First-principles data

tetragonal Rb3FeCl5 (space group I422)
functional: r2SCAN+U+rVV10
energy above the convex hull: 15 meV per atom
density: 3.05 g/cc

orthorhombic SrAlO(BO3) (space group Pccn)
functional: DFT-r2SCAN
energy above the convex hull: 1 meV per atom
cohesive energy: 6.41 eV per atom
density: 3.27 g/cc

rhombohedral Tl4La3InS8 (space group R-3m)
functional: r2SCAN+rVV10
energy above the convex hull: 56 meV per atom
cohesive energy: 4.52 eV per atom
density: 6.02 g/cc
spin-orbit-corrected formation energy per atom: -1.396 eV per atom

CaFePoO6 (space group P-31c)
functional: r2SCAN+U
energy above the convex hull: 100 meV per atom
density: 5.53 g/cc
spin-orbit-corrected formation energy per atom: -1.481 eV per atom